Computed values

Calculations on NaSnSb [P63mc] with DFT-PBE yield a unit cell volume (6 atoms) of 195.1 Å³.
With r2SCAN+rVV10, we obtain for C2H7N7O [P21/c] a volume of the conventional unit cell (Z = 4) of 566.4 Å³ and a volume per atom of 8.330 Å³.
Calculations on tetragonal InNbRh2 [I4/mmm, No. 139] with revTPSS yield a volume of the conventional unit cell of 126.2 Å³ and a number of atoms in the cell of 8.
With DFT-HSE06, we obtain for NiAs-type CoS [P63/mmc] a unit cell volume of 48.93 Å³, a number of formula units Z of 2 and a volume per atom of 12.23 Å³.